{"formula": "MgZrN2", "sg": "R-3m", "xc": "DFT-PBEsol", "frequency of the lowest Γ-point optical mode (negative values denote imaginary frequencies) [cm-1]": 169.3, "lattice thermal conductivity (κxx + κyy + κzz)/3 at room temperature [W/mK]": 17.57, "lattice thermal conductivity perpendicular to the c axis at room temperature [W/mK]": 20.34, "lattice thermal conductivity κL along c at room temperature [W/mK]": 12.03, "directionally averaged lattice thermal conductivity at room temperature without isotope scattering [W/mK]": 18.27}
{"formula": "Nb2CoCu", "sg": "I4/mmm", "xc": "SG4", "electronic density of states near the Fermi level (within about 0.2 eV) [states/eV per atom]": 0.900}
{"formula": "CdSnS", "sg": "#156", "xc": "DFT (LDA)", "enthalpy of formation [eV/atom]": -0.27}
{"formula": "ZnIn2SnP4", "sg": "#121", "xc": "r2SCAN+rVV10", "shear modulus G [GPa]": 38, "E-modulus [GPa]": 97}
{"formula": "MnRhTe4", "sg": "#10", "xc": "r2SCAN+rVV10", "per-atom electron population of the occupied Mn(3d) states": 5.5, "mean energy of the filled manganese 3d states measured from the Fermi level [eV]": -3.39, "per-atom electron population of the occupied Rh(4d) states": 8.3, "mean energy of the filled rhodium 4d states measured from the Fermi level [eV]": -2.70, "per-atom electron population of the occupied Te(5s) states": 1.9, "mean energy of the filled tellurium 5s states measured from the Fermi level [eV]": -11.46}
{"formula": "TaRe2S5Se", "sg": "#156", "xc": "DFT-PBEsol", "electronic density of states near the Fermi level (within about 0.2 eV) [states/eV per atom]": 0.914, "largest atomic spin magnetic moment [μ_B]": 0.000}
{"formula": "MnFeI4", "sg": "P-42c", "xc": "r2SCAN+U+rVV10", "enthalpy of formation [eV/atom]": -0.58}
{"formula": "CuCrO4", "sg": "#63", "xc": "r2SCAN+U, with HSE06's ε∞", "highest zone-centre phonon wavenumber with the longitudinal-optical (LO) correction [cm-1]": 1055, "static birefringence": 0.59}
{"formula": "Ti2Co2Rh2ZnAl", "sg": "#115", "xc": "DFT-r2SCAN", "remark": "metallic, and in good metals electrons carry most of the heat", "B/G ratio": 2.31, "longitudinal sound velocity [km s⁻¹]": 6.03, "speed of sound (transverse waves) [km s⁻¹]": 3.16, "Debye velocity [km s⁻¹]": 3.53, "characteristic Debye temperature Θ [K]": 445, "lower limit of lattice thermal conductivity [W/mK]": 1.2}
{"formula": "Rb2FeF4", "sg": "#139", "xc": "r2SCAN+U", "critical temperature for antiferromagnetic order [K]": 39, "TMF [K]": 96, "Curie–Weiss temperature [K]": -99, "magnon band width [meV]": 12, "maximum magnon velocity v_max [km s⁻¹]": 5.6, "experiment": "Néel temperature 56.3 K (K2NiF4 type)"}
{"formula": "Hf3MnFe2", "sg": "#123", "xc": "r2SCAN with spin–orbit coupling", "m_orb(Mn) for M ∥ c [μ_B]": -0.037, "m_orb(Fe) for M ∥ c [μ_B]": 0.015, "orbital moment of Mn for a-axis magnetisation [μ_B]": -0.031, "orbital moment of Fe for a-axis magnetisation [μ_B]": 0.005}
{"formula": "AgCu2AsSO3", "sg": "#8", "xc": "DFT-HSE06", "calculated smallest direct gap [eV]": 1.409}
{"formula": "1T-PtS2", "case": "biaxially strained by -1.5% in the (10-10) plane", "xc": "HSE06+D3", "frequency of the lowest Γ-point optical mode (negative values denote imaginary frequencies) [cm-1]": 328.3}
{"formula": "CaNiN", "sg": "#131", "case": "double counting: fixed, bands: r2scan, kelvin: 600", "xc": "r2SCAN+DMFT at 600 K with a fixed double counting, paramagnetic", "DMFT spectral gap in the paramagnetic state [eV]": 0.0, "largest long-lived local moment of the paramagnet along a single axis from dynamical mean-field theory [μ_B]": 0.21, "maximum DMFT instantaneous local moment √⟨m_z²⟩ [μ_B]": 1.06}
{"formula": "Sm2Pd5Cu5", "sg": "#38", "case": "spin polarisation off", "xc": "DFT-r2SCAN", "ρ [g/cm3]": 9.73, "DOS at the Fermi level [per eV per atom]": 0.373}
{"formula": "HfRu2RhB", "sg": "#123", "xc": "DFT-r2SCAN", "electric field gradient Vzz at Hf [×10²¹ V/m²]": -3.26, "Hf-site field-gradient asymmetry parameter": 0.00, "magnitude of CQ(Hf) [MHz]": 266, "position of the highest-frequency peak in the hafnium NQR spectrum [MHz]": 56.9, "electric field gradient Vzz at Ru [×10²¹ V/m²]": -6.26, "Ru-site field-gradient asymmetry parameter": 0.99}
{"formula": "Li4CaBi2", "sg": "#166", "xc": "DFT-r2SCAN", "hole effective mass in the ab plane [m_0]": 0.26, "c-axis hole effective mass [m_0]": 1.2}
{"formula": "Ta2MnPd9", "sg": "#123", "xc": "DFT-r2SCAN", "5d-projected local density of states at the Fermi level per eV per tantalum atom": 0.63, "3d-projected local density of states at the Fermi level per eV per manganese atom": 0.017, "4d-projected local density of states at the Fermi level per eV per palladium atom": 0.069}
{"formula": "LaAuSb2", "sg": "P4/nmm", "xc": "HSE06 with spin–orbit coupling", "intrinsic Seebeck coefficient at 900 K with DOS scattering [μV K⁻¹]": -60}
{"formula": "Mg3SbP", "sg": "#160", "xc": "r2SCAN+rVV10", "ρ [g/cm3]": 2.96, "formation energy with respect to competing phases [meV/atom]": 36, "atomization energy per atom [eV/atom]": 2.97}
{"formula": "YBiO3", "sg": "#161", "case": "bismuth-on-yttrium antisite defect (Bi_Y)", "xc": "r2SCAN with HSE06 band edges", "remark": "further charges may be stable", "zero-phonon line for electron capture in charge state +2 [eV]": 2.78, "reorganization energy for electron capture by the q = +2 defect [eV]": 1.23, "mean energy of the phonons coupled to electron capture by a center of charge +2 [meV]": 66, "lower limit of the Huang-Rhys parameter for electron capture at q = +2": 18.8, "peak emission energy Eem for electron capture at charge +2 (if radiative) [eV]": 1.55}
{"formula": "Y3In2Al", "sg": "P4/mmm", "xc": "DFT-r2SCAN", "reflectivity for light of wavelength 450 nm [%]": 62, "reflectivity for light of wavelength 550 nm [%]": 60, "reflectivity for light of wavelength 633 nm [%]": 62, "reflectivity for light of wavelength 650 nm [%]": 62}
{"formula": "CaMn2Si2C", "sg": "#123", "xc": "DFT-r2SCAN", "Drude plasma frequency [eV]": 2.60, "r.m.s. Fermi speed [×10⁵ m/s]": 2.93, "ρ0 × λ [×10⁻¹⁶ Ω m²]": 23.9, "lowest plasma frequency ωp [eV]": 1.56, "ωp,max [eV]": 2.99, "product of bulk resistivity and mean free path (ρ0λ) along the optimal axis [×10⁻¹⁶ Ω m²]": 18.6}
{"formula": "Sr4Ti3Nb2O15", "sg": "#166", "xc": "DFT-r2SCAN", "energy offset between the first and second valence bands [eV]": 0.00}
{"formula": "LiZn2AlSe4", "sg": "#82", "xc": "optB88-vdW", "calculated band gap [eV]": 1.99}
{"formula": "Hf3Fe2Ni", "sg": "#123", "case": "+1% uniaxial strain parallel to [100]", "xc": "DFT-HSE06", "frequency of the lowest Γ-point optical mode (negative values denote imaginary frequencies) [cm-1]": 46.96}
{"formula": "ceria (CeO2)", "case": "substitutional fluorine impurity at the oxygen site (F_O)", "xc": "r2SCAN with HSE06 band edges", "remark": "further charges may be stable", "no-phonon line energy for hole trapping by the defect in charge state 0 [eV]": 3.06, "reorganization energy for hole capture by the q = 0 defect [eV]": 0.48, "mean phonon energy Eph for capture of a hole by the 0 charge state [meV]": 63, "lower limit on the Huang–Rhys factor for hole capture by a center of charge 0": 7.6, "classical activation energy for non-radiative capture of a hole by the defect with charge 0 [eV]": 3.46, "emission peak energy for radiative hole capture in charge state 0 [eV]": 2.58}
{"formula": "4H-SiC", "sg": "#186", "case": "silicon vacancy paired with a substitutional vanadium impurity at the silicon site", "xc": "DFT-r2SCAN", "remark": "V_Si–v_Si(+1) can rearrange into a lower defect; V_Si–v_Si can rearrange into a lower defect; v_Si can rearrange into a lower defect", "pair binding energy (positive means attraction) for V_Si⁺¹ + Vac_Si⁰ → (V_Si-Vac_Si)⁺¹ [eV]": 0.03}
{"formula": "TaNbMn2Ni4", "sg": "#123", "xc": "MACE-MPA-0 (machine-learned potential)", "mean atomic volume [Å³ per atom]": 12.9}
{"formula": "CsKCa2P2", "sg": "#99", "xc": "DFT-PBEsol", "index of refraction at 193 nm": 1.265, "imaginary part of the refractive index at 193 nm": 1.060, "polarization-averaged long-wavelength refractive index": 2.416}
{"formula": "La6Ge2Se3S", "sg": "C2/m", "xc": "r2SCAN+rVV10", "reflectivity for light of wavelength 450 nm [%]": 28, "reflectivity for light of wavelength 550 nm [%]": 27, "reflectivity for light of wavelength 633 nm [%]": 30, "reflectivity for light of wavelength 650 nm [%]": 31}
{"formula": "Pnnm OsP2 (101)/Cmcm BaZnOS (010)", "xc": "r2SCAN+rVV10 with HSE06 band edges", "valence band offset (OsP2 relative to BaZnOS) [eV]": 1.59, "conduction band offset (OsP2 relative to BaZnOS) [eV]": -0.41}